Simulation summary

## erbium(III) chloride (C2/m), holes
HSE06 hybrid DFT results
highest power factor over relaxation time (300 K): 8.3 ×10¹⁰ W/(m K² s)
highest power factor over relaxation time (600 K): 16 ×10¹⁰ W/(m K² s)
highest power factor over relaxation time (900 K): 22 ×10¹⁰ W/(m K² s)

## trigonal selenium, holes
r2SCAN+SOC results
remark: The undoped crystal's own electrons and holes change the coefficient by 10 μV/K or more up to 10¹⁸ per cm³ at 900 K, and the second set's often at heavier doping and lower temperature too. Those values hang on the gap, and on giving electrons and holes the same relaxation time. r2SCAN usually makes a gap too narrow. HSE06 gives these bands a gap of 1.54 eV
highest power factor over relaxation time (300 K): 40 ×10¹⁰ W/(m K² s)
highest power factor over relaxation time (600 K): 71 ×10¹⁰ W/(m K² s)
highest power factor over relaxation time (900 K): 96 ×10¹⁰ W/(m K² s)

## TlC3H2S (P-1), holes
r2SCAN+SOC results
highest power factor over relaxation time (300 K): 14 ×10¹⁰ W/(m K² s)
highest power factor over relaxation time (600 K): 23 ×10¹⁰ W/(m K² s)
highest power factor over relaxation time (900 K): 26 ×10¹⁰ W/(m K² s)